Calculated properties

hexagonal caesium nickel chloride (P63/mmc) | PBEsol+U (remark: other calculations of this phase find no net moment) | net magnetic moment 2.0 μB per formula unit
orthorhombic V5Mn2Zn3 (Pmma) | r2SCAN meta-GGA (remark: the magnetic order is undecided) | net magnetic moment 0.47 μB per formula unit
NiScRhO5 (P-1) | r2SCAN+U | net magnetic moment 0.00 μB per formula unit
tetragonal BaMnSb2 (I4/mmm) | HSE03 | net magnetic moment 0.00 μB per formula unit
rhombohedral chromium aluminium carbide (R-3m) | r2SCAN meta-GGA | net magnetic moment 0.00 μB per formula unit
tetragonal Li6Cd5SnSb4 (I-4) | r2SCAN meta-GGA | net magnetic moment 0.00 μB per formula unit
tetragonal MgCdSi2As4 (I-4) | r2SCAN+rVV10 | net magnetic moment 0.00 μB per formula unit
cubic dicalcium plumbide (Fm-3m) | DFT (PBE) | net magnetic moment 0.00 μB per formula unit
orthorhombic Ga2SbTe3 (Immm) | r2SCAN+rVV10 | net magnetic moment 0.00 μB per formula unit
tetragonal SmRuGe (P4/nmm) | r2SCAN meta-GGA (remark: other calculations of this phase find no net moment) | net magnetic moment 6.00 μB per formula unit
gamma′-trinickel aluminide (Pm-3m) | OFR2 | net magnetic moment 0.78 μB per formula unit
orthorhombic Na2SnOTe (Immm) | optB86b-vdW | net magnetic moment 0.00 μB per formula unit
tetragonal NdAuSb2 (P4/nmm) | DFT (PBEsol) (remark: other calculations of this phase find no net moment) | net magnetic moment 3.21 μB per formula unit
NpO3 (Pnma) | r2SCAN meta-GGA | net magnetic moment 0.00 μB per formula unit
orthorhombic Sc3SnTe2 (Immm) | r2SCAN+rVV10 | net magnetic moment 0.00 μB per formula unit
hexagonal CsGaO2 (P-62c) | r2SCAN meta-GGA | net magnetic moment 0.00 μB per formula unit